First-principles data

Y2CoNi (space group Amm2) / r²SCAN / average Bader volume of Y: 17.5 Å³ / average Bader volume of Co: 24.2 Å³ / average Bader volume of Ni: 23.7 Å³
Sr2Ag2In (space group P4/mbm) / r²SCAN / average Bader volume of Sr: 20.8 Å³ / average Bader volume of Ag: 31.7 Å³ / average Bader volume of In: 39.3 Å³
Y2PdAg (space group P21/m) / r²SCAN / average Bader volume of Y: 17.1 Å³ / average Bader volume of Pd: 30.4 Å³ / average Bader volume of Ag: 29.3 Å³
Ta6W (space group R-3) / r²SCAN / average Bader volume of Ta: 17.3 Å³ / average Bader volume of W: 19.7 Å³